First-principles data

Compound, Symmetry, Functional, Remark, Result
SnAg6, No. 166, DFT (r2SCAN), -, "conventional cell volume (hexagonal axes, 21 atoms) 382.6 Å³; volume per atom 18.22 Å³"
LaCo12B6, R-3m, DFT (r2SCAN), -, "cell volume (hexagonal axes, 57 atoms) 569.4 Å³"
In2ZnCl4, No. 12, DFT (LDA), -, conventional cell volume 315.0 Å³; number of formula units Z 2; volume per atom 22.50 Å³
Ga2Ca, No. 194, SevenNet-l3i5 (machine-learned potential), -, volume of the conventional unit cell (6 atoms) 130.0 Å³
GaHg2CuS4, No. 82, DFT-PBEsol, -, unit cell volume 345.3 Å³; number of formula units Z 2
FeNi2O3, P-3m1, DFT-PBEsol, not the ground state, cell volume V (Z = 1) 54.37 Å³
CaP4, No. 14, r²SCAN+D4, -, unit cell volume 228.4 Å³; number of atoms in the cell 10; volume per atom 22.84 Å³
TiV2MoSe6, R3, DFT-PBEsol, doubtful, "cell volume V (hexagonal axes, 30 atoms) 563.8 Å³"